Calculated properties

In0.625V0.375N (space group P63mc), random alloy
functional: r2SCAN
remark: The cell didn't keep the structure that is given, since its atoms moved up to 0.9 Å from their sites, so its values are those of a distorted form
⟨In–N⟩ bond length: 2.21 Å
⟨V–N⟩ bond length: 1.95 Å

V0.5Ti1.5O3 (space group C2/c), random alloy
functional: r2SCAN+U
remark: The cell didn't keep the structure that is given, since the atoms of one kind of site moved 0.10 Å together, so its values are those of a distorted form
⟨V–O⟩ bond length: 2.11 Å
⟨Ti–O⟩ bond length: 2.05 Å